Simulation summary

When triclinic C5H16CrN2O4 (P-1) is calculated with r2SCAN meta-GGA, the r²SCAN bandgap excluding SOC is 3.50 eV.